Calculated properties

According to r²SCAN, NS4Se3Y8 (space group R-3m) has an interband ε2 (0.5 eV) of 66, an interband ε2 (0.75 eV) of 38, an interband ε2 (1 eV) of 27, an interband ε2 (1.25 eV) of 18, an interband ε2 (1.5 eV) of 10 and an interband ε2 (2 eV) of 5.7. At the r²SCAN level, Th2NbB6C3 (space group P6/mmm) shows an interband ε2 (3 eV) of 10 and an interband ε2 (5 eV) of 8.5. According to r²SCAN, intermetallic Ca2Al3Sn (space group R-3m) has an interband ε2 (0.5 eV) of 50, an interband ε2 (0.75 eV) of 45, an interband ε2 (1 eV) of 36, an interband ε2 (1.25 eV) of 42, an interband ε2 (1.5 eV) of 30 and an interband ε2 (2 eV) of 18. According to r²SCAN, L21 Cu2InY has an interband ε2 (3 eV) of 13 and an interband ε2 (5 eV) of 8.6.